DFT results

La₇HgBr₁₂ (No. 148); r2SCAN+rVV10; VB1–VB2 splitting in the spin channel of the VBM: 0.09 eV
RuNi₃GeSi₃ (No. 146); DFT-PBEsol; theoretical density: 7.604 g/cm3; average nearest-neighbor distance: 2.379 Å; lattice parameter a: 6.387 Å; length of lattice vector c: 8.047 Å; average distance from the Ni site to its 13 nearest neighbors: 2.604 Å
Si3Ge7 (R3m), -2% biaxial strain in the (0001) plane; DFT-PBEsol (remark: without LO-TO splitting); maximum zone-center phonon frequency (no LO-TO splitting): 490 cm-1
anti-Ruddlesden-Popper Ca4Sb2O (I4/mmm), (101) surface, ending in half a plane of CaO over Ca, from the bulk band edges; r2SCAN+rVV10; E_vac − E_CBM: 1.7 eV
C₁₀H₁₆B₂N₂O₂ (No. 15); r2SCAN+rVV10 shifted to the HSE06 gap; lowest photon energy with direct absorption coefficient α_dir ≥ 1 μm⁻¹: 4.54 eV; calculated absorption onset energy minus bandgap: 0.05 eV; lowest photon energy with direct absorption coefficient α_dir ≥ 10 μm⁻¹: 4.77 eV; direct-transition absorption coefficient α(589 nm): 0.00 per μm; ideal solar cell efficiency for a 0.5 μm thick absorber with direct absorption only: 0.0 %
Pb₂ZrTiO₆ (No. 160), substitutional nickel on the titanium site (NiTi); r2SCAN with HSE06 band edges; charge-state transition level (2-/4-) referenced to the VBM: 3.62 eV
orthorhombic PrScO₃; DFT-r2SCAN; electron Fröhlich parameter α_e: 3.10; electron polaron binding energy E_p: 230 meV; electron-polaron mass m_pol: 3.5 m₀; ⟨ħω_LO⟩: 71 meV
Ca2Ni3PdAs4 (P-4m2); DFT-r2SCAN; V/N: 17 Å³ per atom
Li₂BeH₄ (No. 14), p-type carriers; r2SCAN with spin–orbit coupling; thermopower S with 1e+18 carriers/cm³ at 900 K: 792 uV/K; thermopower S with 1e+19 carriers/cm³ at 900 K: 593 uV/K; thermopower S with 1e+20 carriers/cm³ at 900 K: 395 uV/K; thermopower S with 1e+21 carriers/cm³ at 900 K: 200 uV/K
(101̄1)-oriented LiY₆Al₃S₁₄ surface (No. 143); r2SCAN+rVV10; surface energy: 0.9 J m⁻²
ZnScRhO4 (Imma); DFT-r2SCAN; constant-volume specific heat (Cv, 298 K): 0.476 J/g·K
LaHfNi₂Al₄ (No. 38); DFT-r2SCAN; unscreened plasma frequency: 3.05 eV; Fermi-surface rms average of v_F: 3.84 ×10⁵ m/s; figure of merit ρ_0λ: 22.4 ×10⁻¹⁶ Ω m²; minimum unscreened plasma frequency: 2.01 eV; highest plasma frequency ω_p in any direction: 3.49 eV; ρλ product along the best axis: 18.0 ×10⁻¹⁶ Ω m²
Cu₂MnSnTe₃S (No. 8); r2SCAN+rVV10; VB1–VB2 splitting in the spin channel of the VBM: 0.02 eV
Ag₃CuCl₈ (No. 12); r2SCAN+rVV10; calculated band gap: 0.5 eV
KH₂F₃ (No. 15); r2SCAN with spin–orbit coupling; SOC-induced valence-band spin splitting: 0.00 meV; valence-band spin-splitting constant: 0.00 eV Å; conduction-band spin splitting: 0.00 meV; linear spin-splitting coefficient of the conduction band: 0.00 eV Å
MgZn₂CdTe₄ (No. 6); AM05+U; calculated band gap: 1.2 eV